| Crystal | Space group | Theory | Cell volume (18 atoms) [Å³] |
|---|---|---|---|
| K2GeBr6 | I4/m | GGA-PBEsol | 541.3 |